Task: estimate the SevenNet-l3i5 (machine-learned potential) result for rhombohedral C1 Hf1 N1 Zr1 (R3m).
Answer: unit cell volume (hexagonal axes) 149.2 Å³, number of atoms in the cell 12 and volume per atom 12.43 Å³

Q: What does r2SCAN+rVV10 give for trigonal Mn1 O6 Pd2 (P-31m)?
A: The unit cell volume is 98.56 Å³, the number of formula units Z is 1 and the volume per atom is 10.95 Å³.

Q: What does DFT (LDA) give for hexagonal ordered Ta0.5Nb0.5C (P-6m2)?
A: The unit cell volume (4 atoms) is 50.69 Å³.

Q: What does DFT-r2SCAN give for TaNb5Si2 (P-4m2)?
A: The unit cell volume is 132.6 Å³, the number of formula units Z is 1 and the volume per atom is 16.57 Å³.

Q: What does DFT-PBEsol give for monoclinic Er4 Pb4 Se11 Sr1 (C2/m)?
A: The unit cell volume is 1090 Å³ and the number of atoms in the cell is 40.

Q: What does DFT-HSE06 give for tetragonal Ge3 Nb5 (I4/mcm)?
A: The unit cell volume is 527.0 Å³, the number of atoms in the cell is 32 and the volume per atom is 16.47 Å³.

Q: What does DFT-PBEsol give for KLaCrO3 (C2)?
A: The unit cell volume is 172.9 Å³ and the number of formula units Z is 2.

Q: What does rev-vdW-DF2 give for cubic Ho1 Rh2 (Fd-3m)?
A: The unit cell volume is 415.7 Å³ and the number of atoms in the cell is 24.